When the neutral scandium vacancy (site 1 of 4) in monoclinic Sc4In2AlN7 [Cm] (supercell size: 42 atoms) is calculated with DFT (r2SCAN) (remark: doubtful: the moment doesn't fit the electron count, so bands are partly filled on this k-mesh), the net magnetic moment of the simulation cell (spin only) is 2.151 μB and the max. atomic spin moment ms is 0.561 μB.

We ran DFT (r2SCAN) on monoclinic Ba2Ir2GaSn3 [Cm] and found that its minimum iridium–gallium bond distance d_min is 2.57 angstrom, its minimum iridium–tin bond distance d_min is 2.70 angstrom and its minimum barium–iridium bond distance d_min is 3.34 angstrom.

When orthorhombic OsOBrCl [Imm2] is calculated with r2SCAN+rVV10, the valence band DOS mass is 5.1 m₀, the effective valence band density of states (300 K) is 2.9e+20 cm⁻³ and the VB1–VB2 splitting in the spin channel of the VBM is 0.00 eV.

We ran DFT (r2SCAN) on rhombohedral CaLa2ZrO6 [R3] and found that its hole eff. mass (ab plane) is 2.5 m₀ and its hole mass parallel to the c-axis is 16 m₀.

When tetragonal CaCo2Ge2 [I4/mmm] is calculated with PBEsol+DMFT, the calculated electronic band gap is 0.0 eV.

When BiSb3S3Te3 [Pm] is calculated with GW (G0W0 from r2SCAN), the calculated electronic band gap is 0.4 eV.

We ran DFT (r2SCAN) on monoclinic Y3Pt4Al7 [C2/m] (remark: metallic, and in good metals electrons carry most of the heat) and found that its bulk modulus divided by modulus of rigidity is 2.37, its longitudinal wave velocity is 4.88 km/s, its shear-wave speed cs is 2.53 km/s, its Debye sound velocity vD is 2.84 km/s, its Debye temperature θD is 321 K and its κL,min is 0.80 W/m·K.

When tetragonal CdZnGe2P4 [I-4] is calculated with DFT (r2SCAN), the peak electromechanical coupling k² of the shear thickness mode is 0.0 %, the highest e31,f under substrate clamping is 0.09 C/m² and the maximum energy harvesting figure of merit is 0.1 GPa.

When tetragonal Ir2Pt [I4/mmm] is calculated with DFT (r2SCAN), the 400–700 nm absorption cross section per volume of a sphere in water in the small-particle limit is 7.6 μm²/μm³ and the 700–1350 nm absorption cross section per volume of a sphere in water in the small-particle limit is 1.6 μm²/μm³.

When tetragonal ScFe2Ge2 [I4/mmm] is calculated with DFT (r2SCAN), the 400–700 nm absorption cross section per volume of a sphere in water in the small-particle limit is 17 μm²/μm³ and the 700–1350 nm absorption cross section per volume of a sphere in water in the small-particle limit is 5.5 μm²/μm³.

When triclinic Sr4InGa [P-1] is calculated with DFT (r2SCAN), the magnetic moment per atom is 0.0 μB/atom.

We ran DFT-PBEsol on D03 Fe3Ga [Fm-3m] and found that its bulk modulus is 205 GPa.

We ran EAM (force field) on MoSi2-type Au2Al (+1.6% strain along [110], no Poisson relaxation) and found that its elastic strain energy is 2.351 meV per atom and its σ (uniaxial, tension positive) is 2.652 GPa.

We ran DFT (r2SCAN) on cubic NbNi3Se4 [P-43m] and found that its minimum nickel–selenium bond distance d_min is 2.41 angstrom and its minimum niobium–selenium bond distance d_min is 2.45 angstrom.

We ran r2SCAN+U on Ba2MgCoCr2F14 [C2/c] (remark: without scattering by spins) and found that its lattice thermal conductivity along the a axis at 300 K from the Boltzmann transport equation with r2SCAN+U is 0.79 W/m·K, its r2SCAN+U phonon thermal conductivity in the b direction at 300 K from the Boltzmann transport equation is 1.14 W/m·K, its phonon thermal conductivity in the c direction at 300 K from the BTE with r2SCAN+U force constants is 1.16 W/m·K, its largest principal value of the r2SCAN+U BTE lattice thermal conductivity tensor at 300 K is 1.16 W/m·K and its average κL at 300 K without isotope scattering (r2SCAN+U, phonon BTE) is 1.03 W/m·K.

When tetragonal Zr3VPd12 [P4/mmm] is calculated with DFT (r2SCAN), the elastic stiffness constant C11 is 272 GPa, the elastic stiffness constant C12 is 139 GPa, the elastic stiffness constant C13 is 139 GPa, the elastic stiffness constant C33 is 269 GPa, the elastic stiffness constant C44 is 106 GPa and the elastic stiffness constant C66 is 107 GPa.

We ran DFT (r2SCAN) on rhombohedral BaCa2Pd9 [R-3m] and found that its Fermi-level DOS projected onto Ba 5d orbitals (per eV per Ba atom) is 0.24, its Fermi-level DOS projected onto Ca 3d orbitals (per eV per Ca atom) is 0.098 and its Fermi-level DOS projected onto Pd 4d orbitals (per eV per Pd atom) is 0.87.

When rhombohedral TlSbF6 [R-3] is calculated with DFT (r2SCAN) (remark: without LO-TO splitting), the ω_max(Γ) is 644 cm-1.

When tetragonal Zr3Mn2Cu [P4/mmm] is calculated with DFT (r2SCAN), the principal component of the electric field gradient at the manganese site is -0.77 ×10²¹ V/m², the EFG asymmetry (Mn) is 0.00, the magnitude of CQ(Mn) is 6.11 MHz, the highest zero-field quadrupole resonance frequency of the Mn nuclei is 1.83 MHz, the principal component of the electric field gradient at the copper site is -1.07 ×10²¹ V/m² and the EFG asymmetry (Cu) is 0.00.

When tetragonal Ba2PtAu3Sb4 [P-4m2] is calculated with r2SCAN+rVV10, the lightness (L*) is 75, the CIE a* is 0.00, the yellowness (b*) is 1 and the CIE 1976 a,b chroma is 1.

We ran DFT (r2SCAN) on trigonal LaZrBiO6 [P312] (remark: doubtful) and found that its harmonic average of the effective mass of holes over crystal directions is 3.184 m₀.

We ran DFT (r2SCAN) on a statistically disordered mixed crystal of Co21GaHfB6 [Fm-3m] and found that its average first-neighbour Co–Ga interatomic distance is 2.38 angstrom and its average first-neighbour Co–Hf interatomic distance is 2.48 angstrom.

When C13H18N2O [P21] is calculated with r2SCAN+rVV10, the principal component of the electric field gradient at the oxygen site is -14.7 ×10²¹ V/m², the EFG asymmetry (O) is 0.27, the magnitude of CQ(O) is 9.07 MHz and the highest zero-field quadrupole resonance frequency of the O nuclei is 2.68 MHz.

We ran r2SCAN shifted to the HSE06 gap on tetragonal Rb2AgF6 [I4/mmm] and found that its calculated energy difference ΔE (absorption onset minus band gap) is 0.36 eV, its threshold energy for direct absorption of 10 per micrometer is 2.69 eV, its optical absorption coefficient for vertical transitions at a wavelength of 589 nm is 0.034 per μm and its ideal PCE at 0.5 μm absorber thickness (direct transitions only) is 7.9 %.